We ran HSE06 hybrid DFT on the C<sub>Si</sub>-F<sub>i</sub> complex in 4H-SiC (P6<sub>3</sub>mc) (remark: C_Si–F_i can rearrange into a lower defect) and found that its binding energy (positive if they attract) (Fermi level at the conduction band's bottom) is -0.20 eV.

We ran rev-vdW-DF2 on AuCu (I4<sub>1</sub>/amd) (remark: doubtful: it includes the strain energy of another functional's geometry) and found that its energy of formation is -0.04 eV per atom. Measurements on AuCu (phase not stated) find a formation enthalpy of -4.46 kcal/mol, or -0.0967 eV/atom (298.15 K).

We ran MN15 on 2H-GaAs and found that its calculated band gap is 2.69 eV. In experiments on GaAs (zincblende, F-43m), the band gap is 1.4 eV.

When TlZnRhI6 (P312) is calculated with HSE06 hybrid DFT (remark: without LO-TO splitting), the top optical phonon is 209 cm⁻¹.

We ran r²SCAN with HSE06 band edges on the point defect Cu<sub>i</sub> in α-AlF<sub>3</sub> (R-3c) and found that its zero phonon line (electron capture at charge +2) is 7.68 eV, its relaxation energy (electron capture at charge +2) is 1.91 eV, its mean phonon energy (electron capture at charge +2) is 60 meV, its lower bound on the Huang Rhys factor (electron capture at charge +2) is 31.7, its classical barrier to nonradiative capture (electron capture at charge +2) is 4.34 eV and its emission peak if radiative (electron capture at charge +2) is 5.76 eV.

We ran r2SCAN meta-GGA on CsTmP4O12·6H2O (C2/c) and found that its distance to the next valence band is 0.00 eV.

When Y<sub>2</sub>ZrO<sub>5</sub> (Pnma) is calculated with Boltzmann equation in r²SCAN, the share of the lattice thermal conductivity that is tunnelling between modes at 300 K by the Boltzmann equation in r2SCAN is 10.01 %, the ratio of the lattice thermal conductivity in r2SCAN at 300 K in the best direction to that in the worst is 1.31, the lattice thermal conductivity in r2SCAN at 300 K in the worst direction is 5.85 W/(m K), the mean width of the phonons, as a share of their frequency, in r2SCAN at 300 K is 1.9 % and the mean lattice thermal conductivity at 300 K by the Boltzmann equation in r2SCAN is 6.76 W/(m K).

We ran r2SCAN meta-GGA on AgHg<sub>3</sub>SbO<sub>6</sub> (R-3c) and found that its bulk over shear modulus is 2.09, its longitudinal sound speed is 3.04 km/s, its transverse sound speed is 1.64 km/s, its mean sound speed is 1.83 km/s, its Debye temperature is 219 K and its minimum lattice thermal conductivity is 0.57 W/(m K).